PET-OMAD-S (machine-learned potential) gives AlNbRu₂ [Fm3̄m] (at 12 GPa) (remark: without LO-TO splitting) a highest zone-center phonon of 332 cm-1. DFT (PBEsol) predicts that Cu2O [Pn-3m] (at 8 GPa) has a lowest optical phonon at the zone centre (negative if imaginary) of 55.35 cm⁻¹. r²SCAN+U predicts that MoNaO₃ [P1̄] has a largest atomic moment of 0.62 μB, a magnetisation of 0.00 T and a size of the spin polarisation at Fermi level of 0.0 %. r²SCAN+rVV10 predicts that CsTa₃Te₃ [P2₁/m] has a spin polarisation of the current, negative for the minority spin of 0.0 %, a root-mean-square Fermi velocity of 3.19 10⁵ m/s, a lowest plasma frequency of any direction of 0.78 eV, a resistivity times mean free path of 42.1 10⁻¹⁶ Ω m², a resistivity times mean free path, along the best axis of 17.4 10⁻¹⁶ Ω m² and a resistivity times mean free path, along the worst axis of 155.2 10⁻¹⁶ Ω m². r2SCAN meta-GGA predicts that delta-TiH2 [Fm-3m] (+2% biaxial strain in the (001) plane, other dimensions held) has a density of states within about 0.2 eV of the Fermi level of 0.554 states/eV per atom, a mean Fermi velocity of 1.984 10⁵ m/s, a Drude plasma energy (mean over directions) of 2.832 eV, a Drude plasma energy (in the basal plane) of 2.887 eV, a Drude plasma energy (along c) of 2.720 eV and a resistivity times mean free path, ρλ (mean over directions) of 12.57 10⁻¹⁶ Ω m². r²SCAN+rVV10 gives InS₂Ta [P3m1] a density of 6.01 g/cm³, an energy above competing phases of 117 meV/atom, a cohesive energy of 5.19 eV/atom and a states at Fermi level of 0.35 per eV per atom. PBEsol+DMFT at 600 K, paramagnetic gives LiNi₂O₄ [Imma] (double counting: following, kelvin: 600) a gap of the paramagnet by DMFT of 0.0 eV, a paramagnet's largest lasting local moment along one axis by DMFT of 0.9 μB and a largest instantaneous local moment along one axis by DMFT of 1.35 μB. As measured, LiMnO2 (orthorhombic, Pmmn) has a density of 4.2 g/cm³. r²SCAN+U+rVV10 predicts that lithium manganese(III) oxide (LiMnO₂) [P2₁/m] has a density of 4.28 g/cm³ and an energy above competing phases of 16 meV/atom. PW91 predicts that CNNaO [R3m] (at 5 GPa) has a calculated band gap of 4.65 eV. r2SCAN meta-GGA gives FeNa₂S₄Sc [P2/m] a volume of 19.3 Å³/atom. LDA (VWN) gives Cu₂TaZr [P6̄m2] (remark: doubtful) a mean Fermi velocity of 3.351 10⁵ m/s. r²SCAN+rVV10 gives NSZr [P3̄m1] a magnetic moment of 0.00 μB/atom. HSE06@PBE gives AlIn₂P₃ (010) [Cc] (6.1 Å film) a calculated smallest direct gap of 1.470 eV. DFT (PBEsol) predicts that rock-salt SrTe [Fm-3m] has an electron effective mass of 0.33 m_e. r2SCAN meta-GGA gives Fe₈CH [Immm] a largest atomic moment of 2.61 μB, a magnetisation of 2.32 T, a size of the spin polarisation at Fermi level of 0.0 % and a lead of parallel spins over the best other order of 240 meV per magnetic atom. r2SCAN meta-GGA predicts that F₁₂LuNa₃Sb₂ [Pc] has a magnetic moment of 0.00 μB/atom. DFT-LDA gives In3GaAlP5 [R3m] a hole mass (harmonic mean over directions) of 0.194 m_e. PBEsol+D3 gives Rb12IClBr10 [C2/m] (remark: doubtful: it includes the strain energy of another functional's geometry) an energy of mixing from Rb6ClBr5 and Rb6IBr5 in the C2/m structure of -0.424 meV/atom. As measured, LiCl (rock salt, Fm-3m) at ambient pressure has a band gap of 9.4 eV (mostly low-temperature values). GW (G₀W₀@PBE) gives B1 lithium chloride (at 2.5 GPa) a calculated smallest direct gap of 9.457 eV. HSEsol gives ordered Sn₀.₅Si₀.₅ [F4̄3m] a calculated band gap of 1.05 eV. r²SCAN+rVV10 predicts that I₆PtTl₂ [P2₁/c] has a calculated band gap of 0.81 eV. r2SCAN meta-GGA gives LuRuO4 [P2/c] a density of 8.01 g/cm³, an energy above competing phases of 23 meV/atom and a cohesive energy of 5.92 eV/atom. HSE (33% exact exchange) defect energies in mass action predicts that ZnTe–ZnSe mixed crystal with 15% ZnSe and Li impurities at a density of 10^16.12 cm⁻³ (growth conditions: 720 °C, anion share 0.9) has a log10 of the holes per cm³ of 16.71 and a log10 of the compensating charge per cm³ of 12.15. In the lab, unstrained GaAs (sphalerite, F-43m) shows a band gap of 1.42 eV (298 K). HSE06@PBE gives gallium arsenide (GaAs) (-1.5% biaxial strain in the (001) plane) a calculated band gap of 1.33 eV.